Simulation summary

Task: estimate the r2SCAN result for TiAgCu₃Te₄ [I222] (-2.4% (001) biaxial strain, out-of-plane dimension fixed) (remark: doubtful).
Answer: hole mass (harmonic mean over directions) 0.998 m_e